1T-PdSe2 (space group P-3m1)
functional: HSE06+D3(BJ)
cell volume V (3 atoms): 55.67 Å³

cubic Hf<sub>3</sub>NbN (space group No. 221)
functional: r2SCAN
unit-cell volume (Z = 1): 87.85 Å³
volume per atom: 17.57 Å³